First-principles data

WCrSi4 [C2/m, no. 12] was studied in r2SCAN meta-GGA, where its E above hull equals 27 meV/atom, its E_coh equals 5.28 eV per atom, its N(E_F) equals 0.08 per eV per atom, its band-structure Sommerfeld coefficient γ_band equals 1.08 mJ/(mol K²), its calculated density equals 7.66 g/cc and its energy of formation including the spin-orbit interaction equals -0.251 eV per atom.
Within r²SCAN, harmonic, Sc2TaC2 [C2/c] is found to have a r2SCAN phonon entropy S_ph(298 K) of 95.5 J/(mol K), a max. phonon frequency at q = 0 (r2SCAN, without NAC) of 704 cm-1, a max. imag. phonon freq. (r2SCAN, listed as negative, 0 if none) of 0 cm-1, a r2SCAN-calculated lowest optical vibrational frequency at Γ (minus sign for imaginary modes) of 142 cm-1, a r2SCAN phonon frequency averaged over all modes of 348 cm-1 and a r2SCAN zero-point vibrational energy of 64.7 meV/atom.
Within r2SCAN meta-GGA, Fe13Co2 [C2/m, no. 12] is found to have an E above hull of 7 meV/atom, an E_coh of 4.74 eV per atom, a N(E_F) of 0.67 per eV per atom, a band-structure Sommerfeld coefficient γ_band of 23.9 mJ/(mol K²) and a calculated density of 8.07 g/cc.
Co2NiCuN [P4/mmm] was studied in r2SCAN meta-GGA, where its E above hull equals 68 meV/atom, its E_coh equals 4.51 eV per atom, its N(E_F) equals 0.63 per eV per atom, its band-structure Sommerfeld coefficient γ_band equals 7.35 mJ/(mol K²) and its calculated density equals 8.19 g/cc.
Within r2SCAN meta-GGA, La6Ru2In [C2/m] is found to have an E above hull of 60 meV/atom, an E_coh of 4.63 eV per atom, a N(E_F) of 0.92 per eV per atom, a band-structure Sommerfeld coefficient γ_band of 19.62 mJ/(mol K²) and a calculated density of 7.20 g/cc.
Pd2AlSn [P4/mmm, no. 123] was studied in r2SCAN meta-GGA, where its E above hull equals 112 meV/atom, its E_coh equals 4.37 eV per atom, its N(E_F) equals 0.25 per eV per atom, its band-structure Sommerfeld coefficient γ_band equals 2.32 mJ/(mol K²), its calculated density equals 9.10 g/cc and its energy of formation including the spin-orbit interaction equals -0.597 eV per atom.
PdAg2Au8 [C2/m, no. 12] was studied in r2SCAN meta-GGA, where its E above hull equals 3 meV/atom, its E_coh equals 3.45 eV per atom, its N(E_F) equals 0.28 per eV per atom, its band-structure Sommerfeld coefficient γ_band equals 7.3 mJ/(mol K²), its calculated density equals 16.66 g/cc and its energy of formation including the spin-orbit interaction equals -0.072 eV per atom.
Within r2SCAN meta-GGA, TaFeNiIr [Pmmm, no. 47] is found to have an E above hull of 40 meV/atom, an E_coh of 6.47 eV per atom, a N(E_F) of 0.37 per eV per atom, a band-structure Sommerfeld coefficient γ_band of 3.52 mJ/(mol K²), a calculated density of 15.19 g/cc and an energy of formation including the spin-orbit interaction of -0.378 eV per atom.
Within r²SCAN+rVV10, Rb2TeSe4 [C2/m, no. 12] is found to have a Cv (T = 50 K) of 96.6 J/(mol K), a Cv (T = 100 K) of 142.8 J/(mol K), a Cv (T = 200 K) of 164.5 J/(mol K), a Cv (T = 298 K) of 170.1 J/(mol K), a Cv (T = 600 K) of 173.6 J/(mol K) and a Cv (T = 1000 K) of 174.3 J/(mol K).
Cr2FeRh9 [P4/mmm, no. 123] was studied in r2SCAN meta-GGA, where its E above hull equals 8 meV/atom, its E_coh equals 5.19 eV per atom, its N(E_F) equals 0.85 per eV per atom, its band-structure Sommerfeld coefficient γ_band equals 24.1 mJ/(mol K²) and its calculated density equals 11.1 g/cc.
Within r2SCAN meta-GGA, Sr3Sn5 [Cmcm] is found to have an E above hull of 22 meV/atom, an E_coh of 3.34 eV per atom, a N(E_F) of 0.40 per eV per atom, a band-structure Sommerfeld coefficient γ_band of 7.60 mJ/(mol K²), a calculated density of 5.60 g/cc and an energy of formation including the spin-orbit interaction of -0.631 eV per atom.
Ba2UTiTe7 [Pnma, no. 62] was studied in r²SCAN+rVV10, where its E above hull equals 0.0 meV/atom, its E_coh equals 4.29 eV per atom, its N(E_F) equals 0.30 per eV per atom, its band-structure Sommerfeld coefficient γ_band equals 7.7 mJ/(mol K²), its calculated density equals 6.59 g/cc and its energy of formation including the spin-orbit interaction equals -1.290 eV per atom.
Within PBEsol+DMFT, IrNi4Ag3 [P3m1, no. 156] is found to have a γ of 77.576 mJ/(mol K²).
YMn2Al5 [I4/mmm, no. 139] was studied in r2SCAN meta-GGA, where its E above hull equals 59 meV/atom, its E_coh equals 3.92 eV per atom, its N(E_F) equals 0.31 per eV per atom, its band-structure Sommerfeld coefficient γ_band equals 5.92 mJ/(mol K²) and its calculated density equals 4.17 g/cc.
Ca3Mg9Ag2 [Immm, no. 71] was studied in r2SCAN meta-GGA, where its E above hull equals 84 meV/atom, its E_coh equals 2.03 eV per atom, its N(E_F) equals 0.53 per eV per atom, its band-structure Sommerfeld coefficient γ_band equals 17.4 mJ/(mol K²) and its calculated density equals 2.61 g/cc.
Ta2Sb5S12 [C2/m] was studied in r²SCAN+rVV10, where its E above hull equals 109 meV/atom, its E_coh equals 4.05 eV per atom, its N(E_F) equals 0.18 per eV per atom, its band-structure Sommerfeld coefficient γ_band equals 8.0 mJ/(mol K²), its calculated density equals 5.03 g/cc and its energy of formation including the spin-orbit interaction equals -0.481 eV per atom.